DFT results

Compound & Space group & Theory & Valley splitting at the valence band maximum (r2SCAN) [meV] \\
\hline
Sn2SeS & No. 31 & r2SCAN with spin-orbit coupling & 0.000 \\